First-principles data

Compound  Space group  Theory  Unit-cell volume [Å³]  Number of formula units Z  Volume per atom [Å³]
Y5Ni2Bi  No. 140  DFT-r2SCAN  801.0  4  25.03